Calculated properties

Ca5In2Si2 in Cmce; DFT-r2SCAN; colour CIELAB (L*) 72; colour CIELAB (a*) 4; colour CIELAB (b*) -11; colour CIELAB (C*) 12